compound, space group, method, result
orthorhombic Hf2Pt2GaBi, Pmn21, DFT-PBEsol, volume of the unit cell 247.9 Å³; number of atoms in the cell 12
orthorhombic GaSF, Pmn21, r2SCAN+rVV10, volume of the unit cell (6 atoms) 113.6 Å³
triclinic Ba7BiW8O32, P1, B3LYP, unit cell volume 840.5 Å³; number of atoms in the cell 48
rock-salt zirconium monoboride, Fm-3m, DFT-PBE, unit cell volume 118.0 Å³; number of atoms in the cell 8; volume per atom 14.75 Å³
hexagonal Hg3S2Se, P63mc, MS0, volume of the unit cell 325.4 Å³; number of formula units Z 2; volume per atom 27.11 Å³
trigonal ZnS (zinc sulfide), P3m1, DFT-PBEsol, volume of the unit cell (28 atoms) 538.6 Å³
hexagonal Zr2TiN, P63/mmc, PET-OMAD-S (machine-learned potential), volume of the unit cell (Z = 2) 130.8 Å³
Cu2Ga, P-3m1, PBEsol+D3, cell volume V (6 atoms) 71.95 Å³
cubic BaSrHgSn, F-43m, DFT-PBEsol, unit-cell volume (Z = 4) 538.3 Å³; volume per atom 33.64 Å³
tetragonal CsKRb2Mg4Sb4, I4mm, DFT-PBEsol, unit cell volume 801.0 Å³; number of formula units Z 2; volume per atom 33.37 Å³
NaVSe2, R-3m, DFT-PBEsol, "unit-cell volume (hexagonal axes, 12 atoms) 243.0 Å³"
tetragonal SrInAlS4, P4/nbm, DFT-PBEsol, unit cell volume 344.3 Å³; number of atoms in the cell 14